MACE-MPA-0 (machine-learned potential) gives Ge3Si7 (space group I-4m2) a lowest optical phonon frequency at Γ (imaginary shown as negative) of 82.02 cm⁻¹.
GGA-PBEsol predicts that Cu3AsS4 (space group Pmn21) (+1% biaxial strain in the (100) plane) has a lowest optical phonon frequency at Γ (imaginary shown as negative) of 62.39 cm⁻¹.
LDA gives cubic Hf1 Ni1 Pt1 Zn1 (space group No. 216) a lowest optical phonon frequency at Γ (imaginary shown as negative) of 113.0 cm⁻¹.
rVV10 gives orthorhombic Cl1 H2 Hg1 N1 (space group No. 51) a lowest optical phonon frequency at Γ (imaginary shown as negative) of 42.41 cm⁻¹.
GGA-PBEsol predicts that cubic Cr1 Mo1 V2 (space group No. 216) ((001) in-plane biaxial strain of -1.5%) has a lowest optical phonon frequency at Γ (imaginary shown as negative) of 245.9 cm⁻¹.
r²SCAN gives rhombohedral Pb3 Se2 Sn2 Te3 (space group No. 160) (under uniaxial strain of -1.6% in the [1-100] direction) a lowest optical phonon frequency at Γ (imaginary shown as negative) of -31.54 cm⁻¹.
SevenNet-l3i5+D3(BJ) (machine-learned potential) gives Ba2HgO2Br2 (space group C2/m) a lowest optical phonon frequency at Γ (imaginary shown as negative) of 60.61 cm⁻¹.
HSE predicts that MgHfAu2 (space group Fm-3m) has a lowest optical phonon frequency at Γ (imaginary shown as negative) of 66.94 cm⁻¹.
SevenNet-0 (machine-learned potential) gives cubic O6 Sn2 Ta1 Ti1 (space group No. 225) a lowest optical phonon frequency at Γ (imaginary shown as negative) of -134.2 cm⁻¹.
r²SCAN gives cubic Ca1 F6 Ti1 (space group No. 225) (+2% [110] uniaxial strain, lateral dimensions fixed) a lowest optical phonon frequency at Γ (imaginary shown as negative) of 31.50 cm⁻¹, a mean electronic dielectric constant ε_∞ of 2.036 and a directionally averaged long-wavelength refractive index of 1.427.
r²SCAN gives Pd2RhAl (space group P4/mmm) a lowest optical phonon frequency at Γ (imaginary shown as negative) of 124.3 cm⁻¹.
N12 predicts that kotulskite (PdTe) (space group No. 194) ((0001) in-plane biaxial strain of +0.5%) has a lowest optical phonon frequency at Γ (imaginary shown as negative) of 74.19 cm⁻¹.
MACE-MPA-0 (machine-learned potential) gives monoclinic Ag2 O7 P2 (space group No. 12) (under +1.12% shear between [001] and [010]) a lowest optical phonon frequency at Γ (imaginary shown as negative) of 17.13 cm⁻¹.
r²SCAN predicts that rhombohedral Ag4 I5 Li1 (space group No. 166) has a lowest optical phonon frequency at Γ (imaginary shown as negative) of 22.57 cm⁻¹, a mean electronic dielectric constant ε_∞ of 5.774 and a directionally averaged long-wavelength refractive index of 2.403.
GGA-PBEsol gives monoclinic Mg1 Rb2 S1 Te2 Zn1 (space group No. 8) (same cell size and shape as K2MgZnSTe2) a lowest optical phonon frequency at Γ (imaginary shown as negative) of 55.67 cm⁻¹, a mean electronic dielectric constant ε_∞ of 5.268 and a directionally averaged long-wavelength refractive index of 2.295.
GGA-PBEsol gives tetragonal Ag1 As1 Cd1 O4 (space group No. 82) a lowest optical phonon frequency at Γ (imaginary shown as negative) of 23.86 cm⁻¹.